## K2Ag4S3 (C2/m)
r²SCAN results
rms vibrational amplitude of K in the a direction at 298 K: 0.143 angstrom
root mean square displacement (RMSD) of K along the crystallographic b axis at 298 K: 0.156 angstrom
root mean square atomic displacement (K, ∥ c, 298 K): 0.142 angstrom
rms vibrational amplitude of Ag in the a direction at 298 K: 0.178 angstrom
root mean square displacement (RMSD) of Ag along the crystallographic b axis at 298 K: 0.181 angstrom
root mean square atomic displacement (Ag, ∥ c, 298 K): 0.163 angstrom

## BaDyCuTe3 (Cmcm)
r²SCAN+rVV10 results
rms vibrational amplitude of Ba in the a direction at 298 K: 0.096 angstrom
root mean square displacement (RMSD) of Ba along the crystallographic b axis at 298 K: 0.120 angstrom
root mean square atomic displacement (Ba, ∥ c, 298 K): 0.141 angstrom
rms vibrational amplitude of Dy in the a direction at 298 K: 0.099 angstrom
root mean square displacement (RMSD) of Dy along the crystallographic b axis at 298 K: 0.108 angstrom
root mean square atomic displacement (Dy, ∥ c, 298 K): 0.102 angstrom

## Sr3ZnNiO6 (R-3c)
r²SCAN+U results
root mean square atomic displacement (Sr, ∥ c, 298 K): 0.075 angstrom
rms vibrational amplitude of strontium in a direction perpendicular to c at 298 K: 0.072 angstrom
root mean square atomic displacement (Zn, ∥ c, 298 K): 0.067 angstrom
rms vibrational amplitude of zinc in a direction perpendicular to c at 298 K: 0.086 angstrom
root mean square atomic displacement (Ni, ∥ c, 298 K): 0.054 angstrom
rms vibrational amplitude of nickel in a direction perpendicular to c at 298 K: 0.057 angstrom

## U2ZrS5 (Pnma)
r²SCAN results
rms vibrational amplitude of S in the a direction at 298 K: 0.088 angstrom
root mean square displacement (RMSD) of S along the crystallographic b axis at 298 K: 0.082 angstrom
root mean square atomic displacement (S, ∥ c, 298 K): 0.082 angstrom

## LaZnSbS (R-3m)
r²SCAN+rVV10 results
root mean square atomic displacement (La, ∥ c, 298 K): 0.104 angstrom
rms vibrational amplitude of lanthanum in a direction perpendicular to c at 298 K: 0.096 angstrom
root mean square atomic displacement (Zn, ∥ c, 298 K): 0.130 angstrom
rms vibrational amplitude of zinc in a direction perpendicular to c at 298 K: 0.125 angstrom
root mean square atomic displacement (Sb, ∥ c, 298 K): 0.098 angstrom
rms vibrational amplitude of antimony in a direction perpendicular to c at 298 K: 0.104 angstrom

## Ba3MnHf2O9 (P-3m1)
r²SCAN+U results
root mean square atomic displacement (O, ∥ c, 298 K): 0.077 angstrom
rms vibrational amplitude of oxygen in a direction perpendicular to c at 298 K: 0.077 angstrom

## Al2TiBr8 (C2/c)
r²SCAN+U+rVV10 results
rms vibrational amplitude of Br in the a direction at 298 K: 0.172 angstrom
root mean square displacement (RMSD) of Br along the crystallographic b axis at 298 K: 0.180 angstrom
root mean square atomic displacement (Br, ∥ c, 298 K): 0.155 angstrom

## FeV2Se4 (Cm)
r²SCAN results
rms vibrational amplitude of Se in the a direction at 298 K: 0.085 angstrom
root mean square displacement (RMSD) of Se along the crystallographic b axis at 298 K: 0.083 angstrom
root mean square atomic displacement (Se, ∥ c, 298 K): 0.081 angstrom

## LiMnVO4 (Cmcm)
r²SCAN+U results
rms vibrational amplitude of V in the a direction at 298 K: 0.068 angstrom
root mean square displacement (RMSD) of V along the crystallographic b axis at 298 K: 0.068 angstrom
root mean square atomic displacement (V, ∥ c, 298 K): 0.074 angstrom
rms vibrational amplitude of O in the a direction at 298 K: 0.094 angstrom
root mean square displacement (RMSD) of O along the crystallographic b axis at 298 K: 0.089 angstrom
root mean square atomic displacement (O, ∥ c, 298 K): 0.089 angstrom

## Cu2SiSe3 (Cc)
r²SCAN results
rms vibrational amplitude of Cu in the a direction at 298 K: 0.134 angstrom
root mean square displacement (RMSD) of Cu along the crystallographic b axis at 298 K: 0.127 angstrom
root mean square atomic displacement (Cu, ∥ c, 298 K): 0.129 angstrom
rms vibrational amplitude of Si in the a direction at 298 K: 0.090 angstrom
root mean square displacement (RMSD) of Si along the crystallographic b axis at 298 K: 0.091 angstrom
root mean square atomic displacement (Si, ∥ c, 298 K): 0.092 angstrom

## Y3ONSe2 (C2/m)
r²SCAN results
rms vibrational amplitude of Y in the a direction at 298 K: 0.075 angstrom
root mean square displacement (RMSD) of Y along the crystallographic b axis at 298 K: 0.070 angstrom
root mean square atomic displacement (Y, ∥ c, 298 K): 0.075 angstrom
rms vibrational amplitude of O in the a direction at 298 K: 0.077 angstrom
root mean square displacement (RMSD) of O along the crystallographic b axis at 298 K: 0.078 angstrom
root mean square atomic displacement (O, ∥ c, 298 K): 0.081 angstrom

## AgIn3P2Se2 (P-4m2)
r²SCAN+rVV10 results
root mean square atomic displacement (Ag, ∥ c, 298 K): 0.211 angstrom
rms vibrational amplitude of silver in a direction perpendicular to c at 298 K: 0.222 angstrom
root mean square atomic displacement (In, ∥ c, 298 K): 0.116 angstrom
rms vibrational amplitude of indium in a direction perpendicular to c at 298 K: 0.110 angstrom
root mean square atomic displacement (P, ∥ c, 298 K): 0.108 angstrom
rms vibrational amplitude of phosphorus in a direction perpendicular to c at 298 K: 0.101 angstrom

## ZnIrAsO6 (P-31c)
r²SCAN results
root mean square atomic displacement (O, ∥ c, 298 K): 0.075 angstrom
rms vibrational amplitude of oxygen in a direction perpendicular to c at 298 K: 0.072 angstrom

## Zn2NiSeO6 (C2/c)
r²SCAN+U results
rms vibrational amplitude of Zn in the a direction at 298 K: 0.080 angstrom
root mean square displacement (RMSD) of Zn along the crystallographic b axis at 298 K: 0.081 angstrom
root mean square atomic displacement (Zn, ∥ c, 298 K): 0.078 angstrom
rms vibrational amplitude of Ni in the a direction at 298 K: 0.077 angstrom
root mean square displacement (RMSD) of Ni along the crystallographic b axis at 298 K: 0.064 angstrom
root mean square atomic displacement (Ni, ∥ c, 298 K): 0.061 angstrom

## YbNiSi2 (Cmcm)
r²SCAN results
rms vibrational amplitude of Yb in the a direction at 298 K: 0.071 angstrom
root mean square displacement (RMSD) of Yb along the crystallographic b axis at 298 K: 0.078 angstrom
root mean square atomic displacement (Yb, ∥ c, 298 K): 0.072 angstrom
rms vibrational amplitude of Ni in the a direction at 298 K: 0.076 angstrom
root mean square displacement (RMSD) of Ni along the crystallographic b axis at 298 K: 0.073 angstrom
root mean square atomic displacement (Ni, ∥ c, 298 K): 0.073 angstrom

## K2MnU3O11 (R-3c)
r²SCAN+U results
root mean square atomic displacement (O, ∥ c, 298 K): 0.102 angstrom
rms vibrational amplitude of oxygen in a direction perpendicular to c at 298 K: 0.095 angstrom

## CsHSeO4 (P2_1/c)
r²SCAN results
rms vibrational amplitude of Se in the a direction at 298 K: 0.138 angstrom
root mean square displacement (RMSD) of Se along the crystallographic b axis at 298 K: 0.140 angstrom
root mean square atomic displacement (Se, ∥ c, 298 K): 0.149 angstrom
rms vibrational amplitude of O in the a direction at 298 K: 0.188 angstrom
root mean square displacement (RMSD) of O along the crystallographic b axis at 298 K: 0.195 angstrom
root mean square atomic displacement (O, ∥ c, 298 K): 0.207 angstrom

## Rb2LiAsO4 (Cmc2_1)
r²SCAN results
rms vibrational amplitude of As in the a direction at 298 K: 0.095 angstrom
root mean square displacement (RMSD) of As along the crystallographic b axis at 298 K: 0.115 angstrom
root mean square atomic displacement (As, ∥ c, 298 K): 0.102 angstrom
rms vibrational amplitude of O in the a direction at 298 K: 0.135 angstrom
root mean square displacement (RMSD) of O along the crystallographic b axis at 298 K: 0.148 angstrom
root mean square atomic displacement (O, ∥ c, 298 K): 0.135 angstrom

## Cu2ScO4 (C2/c)
r²SCAN results
rms vibrational amplitude of O in the a direction at 298 K: 0.075 angstrom
root mean square displacement (RMSD) of O along the crystallographic b axis at 298 K: 0.067 angstrom
root mean square atomic displacement (O, ∥ c, 298 K): 0.074 angstrom

## SmF3 (Pnma)
r²SCAN results
rms vibrational amplitude of Sm in the a direction at 298 K: 0.063 angstrom
root mean square displacement (RMSD) of Sm along the crystallographic b axis at 298 K: 0.061 angstrom
root mean square atomic displacement (Sm, ∥ c, 298 K): 0.068 angstrom
rms vibrational amplitude of F in the a direction at 298 K: 0.090 angstrom
root mean square displacement (RMSD) of F along the crystallographic b axis at 298 K: 0.094 angstrom
root mean square atomic displacement (F, ∥ c, 298 K): 0.097 angstrom

## La2NI3 (C2/m)
r²SCAN+rVV10 results
rms vibrational amplitude of I in the a direction at 298 K: 0.126 angstrom
root mean square displacement (RMSD) of I along the crystallographic b axis at 298 K: 0.127 angstrom
root mean square atomic displacement (I, ∥ c, 298 K): 0.121 angstrom

## Ca2ZnSbAs (P2_1/m)
r²SCAN+rVV10 results
rms vibrational amplitude of Ca in the a direction at 298 K: 0.136 angstrom
root mean square displacement (RMSD) of Ca along the crystallographic b axis at 298 K: 0.109 angstrom
root mean square atomic displacement (Ca, ∥ c, 298 K): 0.120 angstrom
rms vibrational amplitude of Zn in the a direction at 298 K: 0.115 angstrom
root mean square displacement (RMSD) of Zn along the crystallographic b axis at 298 K: 0.117 angstrom
root mean square atomic displacement (Zn, ∥ c, 298 K): 0.145 angstrom

## Cs2SnF6 (P-3m1)
r²SCAN results
root mean square atomic displacement (Cs, ∥ c, 298 K): 0.152 angstrom
rms vibrational amplitude of cesium in a direction perpendicular to c at 298 K: 0.137 angstrom
root mean square atomic displacement (Sn, ∥ c, 298 K): 0.126 angstrom
rms vibrational amplitude of tin in a direction perpendicular to c at 298 K: 0.113 angstrom
root mean square atomic displacement (F, ∥ c, 298 K): 0.170 angstrom
rms vibrational amplitude of fluorine in a direction perpendicular to c at 298 K: 0.159 angstrom

## Ga2MoO4(SeO3)2 (Pnma)
r²SCAN results
rms vibrational amplitude of Se in the a direction at 298 K: 0.078 angstrom
root mean square displacement (RMSD) of Se along the crystallographic b axis at 298 K: 0.079 angstrom
root mean square atomic displacement (Se, ∥ c, 298 K): 0.080 angstrom
rms vibrational amplitude of O in the a direction at 298 K: 0.105 angstrom
root mean square displacement (RMSD) of O along the crystallographic b axis at 298 K: 0.093 angstrom
root mean square atomic displacement (O, ∥ c, 298 K): 0.105 angstrom

## Ca2ZrSe4 (Pbam)
r²SCAN+rVV10 results
rms vibrational amplitude of Se in the a direction at 298 K: 0.098 angstrom
root mean square displacement (RMSD) of Se along the crystallographic b axis at 298 K: 0.103 angstrom
root mean square atomic displacement (Se, ∥ c, 298 K): 0.094 angstrom

## MnGeN2 (Pna2_1)
r²SCAN results
rms vibrational amplitude of Mn in the a direction at 298 K: 0.080 angstrom
root mean square displacement (RMSD) of Mn along the crystallographic b axis at 298 K: 0.073 angstrom
root mean square atomic displacement (Mn, ∥ c, 298 K): 0.077 angstrom
rms vibrational amplitude of Ge in the a direction at 298 K: 0.059 angstrom
root mean square displacement (RMSD) of Ge along the crystallographic b axis at 298 K: 0.059 angstrom
root mean square atomic displacement (Ge, ∥ c, 298 K): 0.060 angstrom

## PbSb2O6-type SrSb2O6 (P-31m)
r²SCAN results
root mean square atomic displacement (Sr, ∥ c, 298 K): 0.076 angstrom
rms vibrational amplitude of strontium in a direction perpendicular to c at 298 K: 0.093 angstrom
root mean square atomic displacement (Sb, ∥ c, 298 K): 0.077 angstrom
rms vibrational amplitude of antimony in a direction perpendicular to c at 298 K: 0.060 angstrom
root mean square atomic displacement (O, ∥ c, 298 K): 0.091 angstrom
rms vibrational amplitude of oxygen in a direction perpendicular to c at 298 K: 0.084 angstrom

## SrBi6O4(PO4)4 (P-1)
r²SCAN results
rms vibrational amplitude of Sr in the a direction at 298 K: 0.097 angstrom
root mean square displacement (RMSD) of Sr along the crystallographic b axis at 298 K: 0.094 angstrom
root mean square atomic displacement (Sr, ∥ c, 298 K): 0.108 angstrom
rms vibrational amplitude of Bi in the a direction at 298 K: 0.085 angstrom
root mean square displacement (RMSD) of Bi along the crystallographic b axis at 298 K: 0.086 angstrom
root mean square atomic displacement (Bi, ∥ c, 298 K): 0.094 angstrom

## SrAgTeF (P4/nmm)
r²SCAN results
root mean square atomic displacement (F, ∥ c, 298 K): 0.116 angstrom
rms vibrational amplitude of fluorine in a direction perpendicular to c at 298 K: 0.110 angstrom

## monoclinic BiMnO3 (C2/c)
r²SCAN+U results
rms vibrational amplitude of Bi in the a direction at 298 K: 0.080 angstrom
root mean square displacement (RMSD) of Bi along the crystallographic b axis at 298 K: 0.078 angstrom
root mean square atomic displacement (Bi, ∥ c, 298 K): 0.085 angstrom
rms vibrational amplitude of Mn in the a direction at 298 K: 0.067 angstrom
root mean square displacement (RMSD) of Mn along the crystallographic b axis at 298 K: 0.069 angstrom
root mean square atomic displacement (Mn, ∥ c, 298 K): 0.068 angstrom

## ScZn12 (I4/mmm)
r²SCAN results
root mean square atomic displacement (Sc, ∥ c, 298 K): 0.090 angstrom
rms vibrational amplitude of scandium in a direction perpendicular to c at 298 K: 0.086 angstrom
root mean square atomic displacement (Zn, ∥ c, 298 K): 0.115 angstrom
rms vibrational amplitude of zinc in a direction perpendicular to c at 298 K: 0.099 angstrom

## NaFeMo2O8 (C2/c)
r²SCAN+U results
rms vibrational amplitude of Mo in the a direction at 298 K: 0.086 angstrom
root mean square displacement (RMSD) of Mo along the crystallographic b axis at 298 K: 0.090 angstrom
root mean square atomic displacement (Mo, ∥ c, 298 K): 0.106 angstrom
rms vibrational amplitude of O in the a direction at 298 K: 0.129 angstrom
root mean square displacement (RMSD) of O along the crystallographic b axis at 298 K: 0.126 angstrom
root mean square atomic displacement (O, ∥ c, 298 K): 0.136 angstrom